HSE gives the (20-1) surface of Sr2FeRuO6 [C2/m] (ending in half a plane of Fe over SrO2, from the bulk band edges) a surface electron affinity of 2.50 eV.
GGA-PBEsol predicts that PdIn2 [#140] has a volume of 20.0 Å³ per atom.
r2SCAN+rVV10 predicts that single-layer PtTe2 on a TaN(100) electrode (remark: the sheet didn't stay whole) has a spacing of 2.81 Å, a work function of the contact of 3.15 eV and a change of vacuum level on adding the sheet of 1.37 eV.
r2SCAN+U gives SrMnTi(PO4)3 [#9] an electrons per atom (filled shells, O 2p) of 5.0 and a band centre from the valence band top (filled shells, O 2p) of -3.85 eV.
r2SCAN+rVV10 gives ScI3 [#148] (300 K) a lattice thermal conductivity within one 100 nm grain (a) of 1.3 W/(m K), a lattice thermal conductivity within one 100 nm grain (b) of 1.3 W/(m K) and a lattice thermal conductivity within one 100 nm grain (c) of 0.41 W/(m K).
GGA-PBEsol gives NbRu5Al4 [#123] a lowest optical phonon at the zone centre (negative if imaginary) of 75.91 cm⁻¹, a resistivity from phonons at 300 K (in the basal plane) of 10.36 μΩ cm, a resistivity from phonons at 300 K (along c) of 27.51 μΩ cm, an electron-phonon coupling constant λ of 0.380 and an electrons' mean free path at 300 K of 9.687 nm.
r2SCAN with HSE06 band edges gives a vacancy on the oxygen sublattice in SrMgP3O2N5 [#14] (4e (0.28, 0.55, 0.45), under optimal growth conditions for forming this defect) (remark: further charges may be stable) a formation energy with Fermi level in mid gap of 1.35 eV.
r2SCAN+rVV10 predicts that Ag2ZnSnTe2S2 [#42] (300 K) has a lattice thermal conductivity (a) of 1.5 W/(m K), a lattice thermal conductivity (b) of 1.2 W/(m K) and a lattice thermal conductivity (c) of 0.63 W/(m K).
r²SCAN gives CuGaAl [#216] a density of 5.70 g/cm³, an energy above competing phases of -7 meV/atom, a cohesive energy of 3.61 eV/atom and a states at Fermi level of 0.25 per eV per atom.
r2SCAN+rVV10 gives CdSe [#160] (300 K) a frequency below which heat is carried in 100 nm grains (50%) of 38 cm-1 and a frequency below which heat is carried in 100 nm grains (90%) of 104 cm-1.
r²SCAN gives CaTi4O9 [#85] a volume of 12.2 Å³ per atom.
r2SCAN with spin–orbit coupling predicts that LiTlHg2S4 [#121] has a valence spin splitting of 7 meV, a valence spin splitting coefficient α of 0.29 eV Å and a conduction spin splitting of 0.00 meV.
DFT-LDA predicts that AgSb2Br12 [P-1] (+2.4% biaxial strain in the (001) plane, other dimensions held) has a density of states within about 0.4 eV of the Fermi level of 0.601 states/eV per atom.
r²SCAN gives PbIrF6 [#148] a formation energy of -2.02 eV per atom.
r²SCAN gives BeB2O4 [#7] a bulk modulus of 210 GPa.
r2SCAN+D4 predicts that NbWS4 [#59] has a magnetic moment of 0.00 μB per atom.
r2SCAN+rVV10 predicts that MgO(100) (Fm-3m) on top of RuO2(100) (P42/mnm) (remark: this method missed its lab check) has a static permittivity of the film along the normal of 9.81.
r²SCAN gives Mg5PdAu2Sn2 [#127] a states at Fermi level with spin-orbit coupling of 0.30 per eV per atom.
r²SCAN predicts that Ti3VS6 [P-31c] has a bulk over shear modulus of 1.28, a longitudinal sound speed of 6.54 km/s, a transverse sound speed of 4.05 km/s, a mean sound speed of 4.46 km/s, a Debye temperature of 510 K and a minimum lattice thermal conductivity of 1.2 W/(m K).
r²SCAN predicts that ZrCd3 [#221] has a permittivity at 633 nm (ε1) of 1.8 and a permittivity at 633 nm (ε2) of 12.
GGA-PBEsol gives Ta5Rh [#123] a density of states within about 0.2 eV of the Fermi level of 0.793 states/eV per atom, a shear modulus (Hill average) of 66.49 GPa, a Young's modulus (Hill average) of 181.6 GPa, an elastic constant C11 of 290.6 GPa, an elastic constant C12 of 214.2 GPa and an elastic constant C13 of 178.0 GPa.
r2SCAN+rVV10 predicts that RbK2Sn2Br7 [Imm2] has an energy above hull of 66 meV/atom, a cohesive energy of 3.03 eV/atom, a density of 3.61 g/cm³ and a formation energy with spin-orbit coupling of -1.361 eV/atom.
r2SCAN with HSE06 band edges gives an aluminum-on-zinc antisite in ZnAlON [#26] (at the chemical potentials of the host's decomposition phases) a formation energy with Fermi level in mid gap of 0.14 eV.
r²SCAN gives Pt2AuAl [#123] an interband ε2 (3 eV) of 8.8 and an interband ε2 (5 eV) of 6.3.